Calculated properties

We ran HSE06, on the structure from r2SCAN+U, of the electrons alone, at long wavelengths on CrTiSbO6 [P42nm] and found that its refractive index in HSE06 is 2.212 and its birefringence in HSE06 is 0.159.